Computed values

orthorhombic LiB6C8N6 in Pmm2 | optB86b-vdW | magnetic moment: 0.00 μB per formula unit
rhombohedral CaTiN2 in R-3m | DFT-r2SCAN | magnetic moment: 0.00 μB per formula unit